Computed values

When Ag2P2Se7 (C2/m) is calculated with DFT (PBEsol), the volume of the unit cell is 549.7 Å³, the number of formula units Z is 2 and the volume per atom is 24.99 Å³.
When Ta2NbWRu2 (Cmmm) is calculated with HSE06 hybrid DFT, the volume of the unit cell is 191.3 Å³ and the number of formula units Z is 2.
We ran rev-vdW-DF2 on Ge4STeSe2 (Pm) and found that its volume of the unit cell is 201.1 Å³ and its number of formula units Z is 1.
When Sc3GaC3 (Pmma) is calculated with r²SCAN+rVV10, the volume of the unit cell (Z = 2) is 200.9 Å³.
When Sc2Mo3O12 (R-3c) is calculated with r2SCAN meta-GGA, the volume of the unit cell (hexagonal axes) is 1951 Å³ and the number of atoms in the cell is 102.
When LiAgIn2 (Fm-3m) is calculated with vdW-DF, the volume of the unit cell is 354.8 Å³ and the number of formula units Z is 4.
We ran r2SCAN meta-GGA on Mg2BeSTe2 (Imm2) and found that its volume of the unit cell (12 atoms) is 313.7 Å³.
We ran RPBE on InLiO (P4/mmm) and found that its volume of the unit cell (Z = 1) is 43.84 Å³.
We ran LAK on BaInGeH (P3m1) and found that its volume of the unit cell (Z = 1) is 101.4 Å³.
When TiS2Cl2 (C2/m) is calculated with r²SCAN+rVV10, the volume of the unit cell is 424.4 Å³ and the number of formula units Z is 4.
When Zr2N2O (I4/mmm) is calculated with PET-MAD-S 1.6 (machine-learned potential), the volume of the unit cell (Z = 2) is 177.9 Å³.
We ran HSE06 hybrid DFT on HfW2O8 (C2/m) and found that its volume of the unit cell (Z = 2) is 374.4 Å³.
We ran DFT (PBEsol) on TaNbC (P3m1) and found that its volume of the unit cell (3 atoms) is 41.10 Å³.
We ran r2SCAN meta-GGA on Na2Ta5N8 (P2/c) and found that its volume of the unit cell is 351.3 Å³ and its number of formula units Z is 2.
When ZrAl (P4/mmm) is calculated with DFT (PBEsol), the volume of the unit cell (2 atoms) is 37.48 Å³.
When Fe2Co3Ni3 (Pmmm) is calculated with DFT-LDA, the volume of the unit cell (Z = 1) is 81.50 Å³.
We ran DFT-LDA on MgYSn2 (P4/mmm) and found that its volume of the unit cell (4 atoms) is 93.46 Å³.
When LaCr6Sn5 (R-3m) is calculated with DFT (PBE), the volume of the unit cell (hexagonal axes) is 1308 Å³ and the number of atoms in the cell is 72.
When Ca3Au6Si2Ge4 (Fmm2) is calculated with DFT (PBEsol), the volume of the unit cell (60 atoms) is 1181 Å³.
We ran HSE06 hybrid DFT on CdHg2ZnTe3S (Pm) and found that its volume of the unit cell is 249.7 Å³ and its number of formula units Z is 1.
When Sb2S3 (C2/m) is calculated with PBE+D3(BJ), the volume of the unit cell (Z = 4) is 478.2 Å³.
When Ti4SiN3 (R-3m) is calculated with DFT (PBEsol), the volume of the unit cell (hexagonal axes, Z = 3) is 259.0 Å³ and the volume per atom is 10.79 Å³.
When rock-salt InP (Fm-3m) is calculated with DFT (PBE), the volume of the unit cell (8 atoms) is 170.3 Å³.
When Ge3PO4F3 (P1) is calculated with SevenNet-l3i5+D3(BJ) (machine-learned potential) (remark: doubtful), the volume of the unit cell is 174.7 Å³ and the number of atoms in the cell is 11.
When PdCrF6 (P-1) is calculated with r²SCAN+U, the volume of the unit cell is 95.84 Å³, the number of atoms in the cell is 8 and the volume per atom is 11.98 Å³.
When Y2Pd3Te3 (Cc) is calculated with r²SCAN+rVV10, the volume of the unit cell (32 atoms) is 812.8 Å³.
When TaN (P-62m) is calculated with DFT-LDA, the volume of the unit cell (Z = 3) is 66.02 Å³ and the volume per atom is 11.00 Å³.
We ran DFT (PBE) on CoPd (Pm-3m) and found that its volume of the unit cell is 27.10 Å³ and its number of formula units Z is 1.
When ordered AlAs0.25Sb0.75 (I-42m) is calculated with DFT (PBEsol), the volume of the unit cell (16 atoms) is 439.2 Å³.
When Si6C5Ge (Cm) is calculated with PET-OMAD-S (machine-learned potential), the volume of the unit cell is 281.1 Å³, the number of atoms in the cell is 24 and the volume per atom is 11.71 Å³.
When CaTa2O6 (P4/mmm) is calculated with HSE06 hybrid DFT, the volume of the unit cell (Z = 1) is 120.3 Å³.
When Nb6AlIn (Pm-3) is calculated with TPSS, the volume of the unit cell is 143.5 Å³, the number of formula units Z is 1 and the volume per atom is 17.94 Å³.